Task: estimate the AM05 result for silver subfluoride (Ag2F) (P-3m1).
Answer: average DOS within approximately ±0.2 eV of the Fermi level 0.123 states/eV per atom

Q: What does r²SCAN give for Au₂AgSn (P-6m2)?
A: The average DOS within approximately ±0.2 eV of the Fermi level is 0.455 states/eV per atom and the average Fermi velocity is 8.434 10⁵ m/s.

Q: What does r²SCAN give for WCrGe₂Si₂ (Amm2) (-2% biaxial strain parallel to (100)) (remark: doubtful)?
A: The average DOS within approximately ±0.2 eV of the Fermi level is 0.095 states/eV per atom.

Task: estimate the GGA-PBEsol result for CeCu2SiGe (I4mm) (remark: doubtful).
Answer: average DOS within approximately ±0.2 eV of the Fermi level 1.054 states/eV per atom and spin polarization ratio near the Fermi energy 40.33 %